| Formula | Space group | Method | Remark | Result |
|---|---|---|---|---|
| Sr2CuO2Br2 | I4/mmm | r2SCAN+D3 | - | cell volume V 272.4 Å³; number of atoms in the cell 14; volume per atom 19.46 Å³ |
| ZnWO4 | P-1 | r2SCAN+U | - | cell volume (Z = 2) 154.0 Å³ |
| SrLaFe3O7 | P21 | HSE06 | - | conventional cell volume (24 atoms) 353.0 Å³; volume per atom 14.71 Å³ |
| Zr3NbN2 | Amm2 | PBEsol | - | cell volume V 180.8 Å³; number of formula units Z 2 |
| CaMg7Cd8Te8Se8 | P1 | HSEsol | - | cell volume (32 atoms) 974.4 Å³; volume per atom 30.45 Å³ |
| HoVO4 | I41/amd | PBE+U | - | unit cell volume 323.0 Å³; number of formula units Z 4; volume per atom 13.46 Å³ |
| Mo4Co3Cu3 | P3m1 | r2SCAN | - | volume of the conventional unit cell 133.8 Å³; number of atoms in the cell 10; volume per atom 13.38 Å³ |
| B2 RhGa | - | LDA | - | unit cell volume 26.38 Å³; number of formula units Z 1; volume per atom 13.19 Å³ |
| Sc4BSe3 | Cmmm | r2SCAN | - | conventional cell volume 306.5 Å³; number of formula units Z 2; volume per atom 19.16 Å³ |
| Mg2GeTe4 | I-42m | SevenNet-l3i5+D3(BJ) (machine-learned potential) | doubtful: it relaxed to a cell whose proportions differ from the given one's by over 8% | cell volume 464.1 Å³; number of formula units Z 2; volume per atom 33.15 Å³ |
| Hf3C2 | P63/mmc | r2SCAN | - | unit cell volume (Z = 2) 150.8 Å³ |
| Sn2Ge2TeSe3 | Cm | PBEsol | - | cell volume V 403.6 Å³; number of formula units Z 2; volume per atom 25.22 Å³ |